DFT results

We ran rev-vdW-DF2 on WB₂Se₂S₂ (space group P-6m2, hexagonal) and found that its unit cell volume is 116.1 Å³, its number of formula units Z is 1 and its volume per atom is 16.59 Å³.

When AuSn2Bi2 (space group C222) is calculated with SevenNet-l3i5 (machine-learned potential), the unit cell volume is 565.2 Å³ and the number of formula units Z is 4.